Within r²SCAN+U, SrNpIrO6 (P-31c) is found to have an EFG Vzz (Sr) of -6.35 ×10²¹ V/m², a (Vxx − Vyy)/Vzz at the Sr site of 0.30, a magnitude of the Sr quadrupole coupling constant of 46.8 MHz, a highest Sr NQR frequency of 7.75 MHz, an EFG Vzz (O) of 8.13 ×10²¹ V/m² and a (Vxx − Vyy)/Vzz at the O site of 0.62.
LaInS3 (Pnma, No. 62) was studied in r2SCAN, where its EFG Vzz (La) equals -1.21 ×10²¹ V/m², its (Vxx − Vyy)/Vzz at the La site equals 0.00, its magnitude of the La quadrupole coupling constant equals 6.02 MHz, its highest La NQR frequency equals 1.29 MHz, its EFG Vzz (In) equals -5.70 ×10²¹ V/m² and its (Vxx − Vyy)/Vzz at the In site equals 0.82.